Computed values

Holes in La3TaO7 (P-1) was studied in HSE06+SOC (remark: The holes are so heavy that they may hop rather than move in bands, which the calculation assumes), where its thermopower at room temperature for a doping level of 1e+18 cm⁻³ equals 757 uV/K, its thermopower at room temperature for a doping level of 1e+19 cm⁻³ equals 559 uV/K, its thermopower at room temperature for a doping level of 1e+20 cm⁻³ equals 362 uV/K and its thermopower at room temperature for a doping level of 1e+21 cm⁻³ equals 174 uV/K. Ca₃C₃Se (#1) was studied in r²SCAN (remark: without LO-TO splitting), where its highest Γ-point phonon frequency equals 1667 cm-1. CaY₄Si₃O₁₃ (#173) (300 K) was studied in r²SCAN, where its lattice contribution to the thermal conductivity along a within one grain of size 100 nm equals 1.3 W m⁻¹ K⁻¹, its grain-interior phonon thermal conductivity parallel to b at 100 nm grain size equals 1.3 W m⁻¹ K⁻¹ and its lattice thermal conductivity along the c axis within a single 100 nm grain equals 1.5 W m⁻¹ K⁻¹. MgGeF₄ (#5) (300 K) was studied in r2SCAN+rVV10, where its frequency at 50% cumulative lattice thermal conductivity equals 40 cm-1 and its frequency at 90% cumulative lattice thermal conductivity equals 171 cm-1. Pb substituting for Mg in BaMg2Ge2 (I4/mmm) (1 in 10) was studied in PBEsol, where its density of electronic states g(E) within roughly 0.4 eV on either side of the Fermi level equals 0.407 states/eV per atom. P on Si's site in La4Si2O7S3 (I41/amd) (in the growth that favours it most) was studied in r2SCAN with HSE06 band edges (remark: further charges may be stable), where its formation energy at the VBM for charge state +1 equals -1.25 eV and its formation energy at the VBM for charge state -1 equals 4.84 eV. Within HSE06, Sr₂Sc₂O₅ (#12) (2.5 GPa) is found to have a calculated smallest valence-to-conduction band gap at the same k-point of 5.109 eV. Free carriers (electrons) in chalcopyrite CuBSe₂ was studied in r2SCAN+SOC, where its peak thermoelectric power factor per relaxation time at room temperature for a thermopower magnitude of 100 μV/K or more equals 3.7 ×10¹⁰ W/(m K² s) and its peak thermoelectric power factor per relaxation time at 600 K for a thermopower magnitude of 100 μV/K or more equals 37 ×10¹⁰ W/(m K² s). CrHfTaC3 (Imm2) was studied in r²SCAN, where its density of electronic states g(E) within roughly 0.4 eV on either side of the Fermi level equals 0.269 states/eV per atom, its DOS spin polarization near EF equals 37.71 % and its largest single-site spin moment (m_max) equals 2.473 μB. Zr2ZnP (P21/m) was studied in r²SCAN, where its G equals 86.2 GPa, its Young's modulus E equals 214 GPa, its Poisson coefficient equals 0.24, its theoretical density equals 6.58 g/cm3, its incompressibility K equals 137 GPa and its universal elastic anisotropy index equals 0.64. Within r2SCAN+rVV10, Rb₂Pb₂S₃ (#199) is found to have a V/N of 35.3 Å³ per atom. Within r²SCAN, Ba₃Ga₂Ge₄O₁₄ (#150) (300 K) is found to have a lattice thermal conductivity κL in the a direction of 3.7 W m⁻¹ K⁻¹, a lattice thermal conductivity along [010] of 3.7 W m⁻¹ K⁻¹ and a lattice thermal conductivity along the c axis of 4.9 W m⁻¹ K⁻¹.